Computed values

FePO$_{4}$ in Cmcm
functional: r2SCAN+rVV10
total magnetic moment per formula unit: 0.00 μB

Zn2PCl in P-4m2
functional: r2SCAN+rVV10
total magnetic moment per formula unit: 0.00 μB

TiOsP in P$\bar{6}$2m
functional: r2SCAN+rVV10
total magnetic moment per formula unit: 0.00 μB

CaV$_{4}$O$_{5}$ in I4/m
functional: r²SCAN
total magnetic moment per formula unit: 0.00 μB

Ti5Ge3 in P63/mcm
functional: vdW-DF3-opt2
total magnetic moment per formula unit: 0.00 μB

TaOF$_{3}$ in Cmcm
functional: r2SCAN+rVV10
total magnetic moment per formula unit: 0.00 μB

ScTi$_{2}$N$_{2}$ in R$\bar{3}$m
functional: r²SCAN
total magnetic moment per formula unit: 0.00 μB

Fe$_{3}$Cu in P6$_{3}$/mmc
functional: GGA-PBEsol
remark: another spin order may be lower
total magnetic moment per formula unit: 5.18 μB

PbZn$_{8}$Sn$_{3}$O$_{16}$ in P2
functional: r²SCAN
total magnetic moment per formula unit: 0.00 μB

ScMgRhSn in F$\bar{4}$3m
functional: GGA-PBEsol
total magnetic moment per formula unit: 0.00 μB

Bi2Se3 in C2/m
functional: r2SCAN+D4
total magnetic moment per formula unit: 0.00 μB

Ba$_{2}$NiF$_{6}$ in P$\bar{3}$m1
functional: rSCAN
remark: other calculations of this phase find no net moment
total magnetic moment per formula unit: 2.00 μB

Lu3ScPb2Po2 in R3m
functional: r²SCAN
total magnetic moment per formula unit: 0.00 μB

FeCoAl5 in Cm
functional: r²SCAN
total magnetic moment per formula unit: 0.00 μB

SnV$_{3}$N$_{3}$ in R$\bar{3}$c
functional: r²SCAN
total magnetic moment per formula unit: 0.00 μB

TiCrO$_{3}$ in R$\bar{3}$
functional: GGA-PBEsol
remark: other calculations of this phase find no net moment
total magnetic moment per formula unit: 2.18 μB

Ba$_{7}$SrTi$_{8}$O$_{24}$ in I4mm
functional: HSE
total magnetic moment per formula unit: 0.00 μB

LiLuOF$_{2}$ in P4/nmm
functional: r²SCAN
total magnetic moment per formula unit: 0.00 μB

V$_{2}$SeS$_{3}$ in Pm
functional: r2SCAN+rVV10
total magnetic moment per formula unit: 2.05 μB

Cs$_{2}$ZnSi in Cmcm
functional: r²SCAN
total magnetic moment per formula unit: 0.00 μB

Li2Pt in P6/mmm
functional: r²SCAN
total magnetic moment per formula unit: 0.00 μB

Ti7NbN8 in Fm-3m
functional: r2SCAN+rVV10
total magnetic moment per formula unit: 0.00 μB

Y$_{4}$SiTe$_{3}$ in Cmmm
functional: r²SCAN
total magnetic moment per formula unit: 0.00 μB

FeNi3 in Pmmn
functional: r²SCAN
total magnetic moment per formula unit: 5.1 μB